Crystal & Symmetry & System & Method & Threshold energy for strong absorption (10 per micrometer) [eV] & Optical reflectivity at a wavelength of 589 nm [%] & Real part of the complex refractive index at 589 nm & k at 589 nm & Real part of the complex refractive index at 193 nm & k at 193 nm & experimental value \\
\hline
ordered MgTiIrIn₀.₅Al₀.₅ & P4̄m2 & -0.5% equibiaxial strain in (001) & evGW0@r2SCAN & 1.718 & 55.63 & 6.150 & 2.079 & 1.485 & 2.509 & - \\
MoSe₂ (molybdenum diselenide) & P6̄m2 & at a pressure of 1 GPa & r2SCAN+D3(BJ) & 1.773 & 41.00 & 4.466 & 0.634 & 1.472 & 2.426 & MoSe2 (2H, P63/mmc) at ambient pressure: refractive index 3.26 (at 400 nm, Kramers-Kronig reflectivity) \\